DFT results

| Crystal | Symmetry | Case | Functional | Remark | Result |
|---|---|---|---|---|---|
| Ba5Mo2N7(001) surface | P-1 | terminated by MoN over BaN | DFT-r2SCAN | - | isotropic surface stress f (tensile positive) -0.2 N/m |
| NiPt2Se6 | C2/m | conduction electrons | r²SCAN+SOC | The undoped crystal's own electrons and holes change the coefficient by 10 μV/K or more up to 10²⁰ per cm³ at 300 K, up to 10²¹ at 600 K and up to 10²¹ at 900 K, and the second set's often at heavier doping and lower temperature too. Those values hang on the overlap, and on giving electrons and holes the same relaxation time. r2SCAN can close a real gap. HSE06 gives these bands a gap of 0.11 eV | Seebeck coefficient S at T = 300 K and doping concentration 1e+18 cm⁻³ -63 μV/K; Seebeck coefficient S at T = 300 K and doping concentration 1e+19 cm⁻³ -66 μV/K; Seebeck coefficient S at T = 300 K and doping concentration 1e+20 cm⁻³ -84 μV/K; Seebeck coefficient S at T = 300 K and doping concentration 1e+21 cm⁻³ -62 μV/K |
| Sb4Se3 | R-3m | -1% [1-100] uniaxial strain | optPBE-vdW | - | average volume per atom 29.7 Å^3/atom |
| amorphous Ga19Ge14Te67 | - | - | r²SCAN+rVV10 | a learned potential made the glass; its conductivities tend to be high | glass-limit thermal conductivity at 300 K from Cahill's formula 0.27 W m-1 K-1; high-temperature minimum thermal conductivity (Cahill model) 0.27 W m-1 K-1; vL 2.42 km/s; S-wave velocity 1.33 km/s |
| Mn3Ni3Sn2 | R3m | - | DFT-r2SCAN | - | nearest-neighbour Mn–Ni distance 2.49 Å; nearest-neighbour Ni–Sn distance 2.58 Å; closest Mn–Mn contact distance 2.65 Å |
| Sr6TeSe2S3 | C2/m | holes | r²SCAN+SOC | - | Seebeck coefficient S at T = 600 K and doping concentration 1e+18 cm⁻³ 566 μV/K; Seebeck coefficient S at T = 600 K and doping concentration 1e+19 cm⁻³ 369 μV/K; Seebeck coefficient S at T = 600 K and doping concentration 1e+20 cm⁻³ 185 μV/K; Seebeck coefficient S at T = 600 K and doping concentration 1e+21 cm⁻³ 50 μV/K |
| a-Si21.3P8.8Mg2.6O67.3 | - | - | r²SCAN with HSE06's shift | a learned potential made the glass | calculated Tauc bandgap Eg 7.523 eV; optical constant n at 633 nm 1.466 |
| Cmc21 Si2N2O(110) on R-3c GaF3(01-12) | - | - | r²SCAN+rVV10 | - | work per unit area to separate the interface into two free surfaces 1.86 J m-2; d_min (film–substrate) 1.67 Å; interface dipole (ID) -2.25 eV |
| bixbyite In2O3 | Ia-3 | Zr_In–C_O complex | DFT-r2SCAN | at or just beyond a band edge in HSE06 | (0/1−) CTL above the VBM 2.13 eV |
| HfWO4 | P2/c | - | DFT-HSE06 | - | calculated direct gap Eg^dir 1.67 eV; calculated Eg^SOC 1.37 eV |
| cubic Ca3PN (110)/orthorhombic Ca3GeO (001) stack | - | - | r²SCAN+rVV10 | - | work per unit area to separate the interface into two free surfaces 1.98 J m-2; d_min (film–substrate) 2.33 Å; interface dipole (ID) -0.75 eV |
| P-4m2 InGaP2(112) [zincblende (110)] on F-43m SiGe(110), fit 2 | - | - | r²SCAN+rVV10 | - | reversible work per unit area to separate the interface into two free surfaces 2.46 J m-2; closest approach of atoms across the junction 2.27 Å; interfacial dipole step Δ_dip -0.32 eV |